Compound & Space group & System & Method & Seebeck coefficient at 300 K (doping 1e+18 per cm³) [μV/K] & Seebeck coefficient at 300 K (doping 1e+19 per cm³) [μV/K] & Seebeck coefficient at 300 K (doping 1e+20 per cm³) [μV/K] & Seebeck coefficient at 300 K (doping 1e+21 per cm³) [μV/K] \\
\hline
Ba2TiSe4 & P21/m & electrons & r2SCAN + SOC & -615 & -417 & -220 & -44 \\